Computed values

When a (0001)-oriented surface of intermetallic Ba6IrGa2 (space group P-62m, hexagonal) is calculated with r²SCAN, the surface energy γ is 0.36 J m-2. When intermetallic Au5Zn5Ga2 (space group P-1, triclinic) is calculated with r²SCAN, the mean Bader charge on gold atoms is -0.73 e, the mean Bader charge on zinc atoms is 0.52 e and the mean Bader charge on gallium atoms is 0.54 e. When Ga3MoO6 (gallium molybdenum oxide) (space group R-3, rhombohedral) is calculated with r2SCAN+U, the magnetic moment per atom is 0.00 Bohr magnetons per atom. When Zr2Ir2Zn (space group Immm) is calculated with r²SCAN, the Fermi-level DOS including spin-orbit effects is 0.83 per eV per atom and the cohesive energy per atom with spin-orbit coupling (SOC) is 5.88 eV/atom.